Within r2SCAN+U, NiMn(PO4)2 in R3 is found to have a bulk modulus B of 133 GPa.
Within r²SCAN, CuFe2Rh3S8 in R3m (absolute temperature 600 K) is found to have a lattice thermal conductivity along the a axis within a single 100 nm grain of 3.0 W m-1 K-1, a single-grain lattice thermal conductivity κl (b axis, 100 nm grain) of 3.0 W m-1 K-1 and a grain-interior phonon thermal conductivity parallel to c at 100 nm grain size of 2.0 W m-1 K-1.